Computed values

LaAl₃O₆ [C2/c, no. 15], holes by HSE06 + SOC => Seebeck coefficient at 300 K (doping 1e+18 per cm³) 636 μV/K, Seebeck coefficient at 300 K (doping 1e+19 per cm³) 438 μV/K, Seebeck coefficient at 300 K (doping 1e+20 per cm³) 248 μV/K, Seebeck coefficient at 300 K (doping 1e+21 per cm³) 91 μV/K
V₂Co₃Ir₃ [Pmmm, no. 47] by r2SCAN meta-GGA => elastic constant (C44) 210 GPa, elastic constant (C55) 182 GPa, elastic constant (C66) 230 GPa
Li2Ga2GeS6 [Fdd2] by r2SCAN meta-GGA => mean Bader basin volume (Li) 4.5 Å³, mean Bader basin volume (Ga) 12.0 Å³, mean Bader basin volume (Ge) 12.7 Å³, mean Bader basin volume (S) 32.3 Å³
α-alumina [R-3c, no. 167], pair made of a Zn atom occupying an Al lattice site and the H interstitial by r2SCAN meta-GGA => binding energy (positive if they attract) (Zn_Al(+1) + H_i(+1) → Zn_Al–H_i(+2)) -0.27 eV, binding energy (positive if they attract) (Zn_Al(0) + H_i(+1) → Zn_Al–H_i(+1)) 0.34 eV, binding energy (positive if they attract) (Zn_Al(-1) + H_i(+1) → Zn_Al–H_i(0)) 0.92 eV, binding energy (positive if they attract) (Zn_Al(-1) + H_i(-1) → Zn_Al–H_i(-2)) -0.18 eV
TcSe₃O₄ [Pm, no. 6] by r2SCAN+rVV10 => electrons per atom (filled shells, Tc 4d) 4.2, band centre from the valence band top (filled shells, Tc 4d) -5.32 eV, electrons per atom (filled shells, Se 4p) 3.6, band centre from the valence band top (filled shells, Se 4p) -2.99 eV, electrons per atom (filled shells, O 2p) 4.7, band centre from the valence band top (filled shells, O 2p) -2.96 eV
beta-tungsten monoboride, 600 K by r2SCAN meta-GGA => median free path (heat carriers) 32 nm, median speed (heat carriers) 2.9 km/s, median lifetime (heat carriers) 12 ps
Pd₃Zn₅ [Fmmm, no. 69] by r2SCAN meta-GGA => formation energy -0.45 eV per atom
Ti2VO4 [P1] by r2SCAN+U => largest atomic moment 2.09 μB, magnetisation 0.26 T, lead of parallel spins over the best other order -83 meV per magnetic atom
TbIr₂B₂ [Fddd, no. 70] by r2SCAN meta-GGA => bulk modulus 211 GPa
Y6ZnSi2S14 [P3] by r2SCAN meta-GGA => energy above hull 8 meV/atom, cohesive energy 5.19 eV/atom, density 3.84 g/cm³ [observed: Y6ZnSi2S14 (hexagonal, P63): density 3.902 g/cm³ (single crystal, calculated from X-ray cell)]
Cs₂B₂S₇ [C2/c, no. 15] by r2SCAN+rVV10 => electron density of states mass 3.4 m_e, effective density of conduction states at 300 K 1.6e+20 per cm³, distance to the next conduction band 0.02 eV, hole mass 7.3 m_e, hole density of states mass 7.6 m_e, effective density of valence states at 300 K 5.2e+20 per cm³
rock salt magnesium oxide, pair made of an Al atom occupying a Mg lattice site and an Al atom occupying a Mg lattice site by r2SCAN meta-GGA => binding energy (positive if they attract) (Al_Mg(+1) + Al_Mg(+1) → Al_Mg–Al_Mg(+2)) -0.39 eV
Pt₂CuB [Cmcm, no. 63] by r2SCAN meta-GGA => shear modulus 63 GPa, Young's modulus 172 GPa
B2 PdBe [Pm-3m], spin-orbit: if heavy by isotropic Eliashberg theory in r2SCAN => superconducting temperature by isotropic Eliashberg theory in r2SCAN, with any correction for spin-orbit coupling 0.6 K
NdPt₂Si₂ [P4/nmm, no. 129] by r2SCAN meta-GGA => interband ε2 (3 eV) 9.7, interband ε2 (5 eV) 9.0
RbCeS₂ [R-3m, no. 166], uniaxial ε_[1-100] = +2.4%, ε⊥ = 0 by HSE06 hybrid DFT => net magnetic moment 0.25 μB per atom